When La2C2Te (space group C2/c) is calculated with DFT (r2SCAN), the solar absorptance of an opaque sample is 58 %, the luminous transmittance T_lum for a 10 nm thin film is 54 %, the spectral width of the hyperbolic regime is 0.74 eV and the mean interband ε″ (800–2500 nm) is 20.

When KCeCu2P2 (space group No. 164) is calculated with DFT (r2SCAN), the solar absorptance of an opaque sample is 64 %, the luminous transmittance T_lum for a 10 nm thin film is 39 %, the spectral width of the hyperbolic regime is 0.00 eV and the mean interband ε″ (800–2500 nm) is 2.8.

We ran DFT (r2SCAN) on MgGeP (space group P-3m1) and found that its solar absorptance of an opaque sample is 68 %, its luminous transmittance T_lum for a 10 nm thin film is 61 %, its spectral width of the hyperbolic regime is 0.00 eV and its mean interband ε″ (800–2500 nm) is 5.5.

When NbGaAl2 (space group No. 119) is calculated with DFT (r2SCAN), the solar absorptance of an opaque sample is 49 %, the luminous transmittance T_lum for a 10 nm thin film is 19 %, the spectral width of the hyperbolic regime is 0.00 eV and the mean interband ε″ (800–2500 nm) is 12.

We ran DFT (r2SCAN) on Zr2GeTe (space group No. 160) and found that its solar absorptance of an opaque sample is 50 %, its luminous transmittance T_lum for a 10 nm thin film is 27 %, its spectral width of the hyperbolic regime is 0.00 eV and its mean interband ε″ (800–2500 nm) is 34.

When CsHgCl2 (space group No. 139) is calculated with r2SCAN+rVV10, the solar absorptance of an opaque sample is 83 %, the luminous transmittance T_lum for a 10 nm thin film is 68 %, the spectral width of the hyperbolic regime is 0.00 eV and the mean interband ε″ (800–2500 nm) is 2.0.